Simulation summary

MnCo2Ir [P4/mmm] / DFT (r2SCAN) / total spin moment 4.23 μB/formula unit
CrRh4 [I4/m] / PBEsol+SOC / total spin moment 1.57 μB/formula unit
GdAgGe [P63mc] / DFT (r2SCAN) / total spin moment 0.00 μB/formula unit
CsCrF3 [I4/mcm] / DFT-PBE / total spin moment 0.00 μB/formula unit
RbHf3ZrN5 [R3m] / DFT (r2SCAN) / total spin moment 0.00 μB/formula unit
La4PI5 [C2/m] / r2SCAN+rVV10 / total spin moment 0.00 μB/formula unit
Ag2HgGeTeS3 [Cm] / r2SCAN+rVV10 / total spin moment 0.00 μB/formula unit
Y4Au2O [I4/mmm] / DFT (r2SCAN) / total spin moment 0.00 μB/formula unit